At the r²SCAN+U level, manganese fluosilicate (R3̄) shows a degree of cancellation of the positive thermal expansivity contribution by negative-γ phonon modes at T = 300 K (Hubbard-corrected r2SCAN) of 0.00 %, a lowest eigenvalue α_min of the thermal expansion tensor (r2SCAN+U, T = 300 K) of -3.3 10⁻⁶/K and a highest linear CTE in any direction (r2SCAN+U, 300 K) of 38.5 10⁻⁶/K.